Simulation summary

When tetragonal MnCrCaP2 (space group I-4m2, tetragonal) is calculated with PET-OMat-S (machine-learned potential), the c44 is 71.26 GPa, the ν_VRH is 0.135, the isotropic aggregate V_P is 5.364 km/s, the S-wave velocity of the polycrystalline material is 3.484 km/s and the elastic-constant Debye temperature T_D is 453.4 K.

We ran r²SCAN on Tm2Sn2O7 (space group Fd-3m) and found that its ω_max is 784 cm-1, its first moment of the normalized phonon density of states is 345 cm-1, its Debye temperature from the mean phonon frequency is 663 K, its largest gap in the vibrational density of states (VDOS) is 20 cm-1, its vibrational zero-point energy is 64.2 meV per atom and its specific heat at constant volume at 298 K is 0.309 J g⁻¹ K⁻¹.